{"formula": "fluorcaphite (SrCa4(PO4)3F)", "case": "at a temperature of 300 K", "xc": "DFT (r2SCAN)", "single-grain lattice thermal conductivity κl (a axis, 100 nm grain) [W m-1 K-1]": 1.3, "κL ∥ b (within one 100 nm grain) [W m-1 K-1]": 1.3, "lattice thermal conductivity along the c axis within a single 100 nm grain [W m-1 K-1]": 1.5}
{"formula": "NaCl-type rubidium hydride", "case": "dysprosium dopant on a rubidium site, assuming phase equilibrium with the bulk decomposition products", "xc": "r²SCAN+rVV10 with HSE06 band edges", "remark": "further charges may be stable", "formation energy in the +2 charge state with the Fermi level at the valence band maximum [eV]": -3.36, "formation energy in the +1 charge state with the Fermi level at the valence band maximum [eV]": -0.69, "formation energy in the 0 charge state with the Fermi level at the valence band maximum [eV]": 2.91}
{"formula": "PtTiF6", "sg": "C2/m, monoclinic", "xc": "hybrid DFT (HSE06)", "theoretical VBM–CBM gap [eV]": 3.12}
{"formula": "ErSi/Si(001), with interfacial Sn", "xc": "r²SCAN with HSE06 band edges", "remark": "this method failed its lab check; 4f levels left out", "n-type barrier height [eV]": 0.43, "p-type barrier height [eV]": 0.69}
{"formula": "K2PbO3", "sg": "Cmc21", "xc": "DFT (r2SCAN)", "powder SHG coefficient [pm/V]": 4.31, "maximum SHG coefficient d for parallel pump and harmonic polarizations [pm/V]": 7.15, "Miller's ratio [pm/V]": 0.301}
{"formula": "Ni15Al4As", "sg": "P4/mmm, tetragonal", "xc": "DFT (r2SCAN)", "shear modulus [GPa]": 101, "E [GPa]": 260, "Poisson ratio (ν)": 0.29, "mass density [g/cc]": 8.03, "bulk modulus under hydrostatic loading [GPa]": 203, "universal anisotropic index": 0.79}
{"formula": "amorphous Zn75Sn20In5 oxide", "xc": "r²SCAN+rVV10", "remark": "a learned potential made the glass", "high-frequency dielectric constant ε∞": 4.29, "static dielectric constant": 13.7}
{"formula": "ordered Mg0.5Zn0.5S0.5Se0.5", "sg": "Pm, monoclinic", "xc": "DFT-PBEsol", "lowest optical-branch frequency at the BZ center (negative for an imaginary mode) [1/cm]": 58.68, "one-third of the trace of the high-frequency dielectric tensor": 5.496, "mean long-wavelength refractive index": 2.344}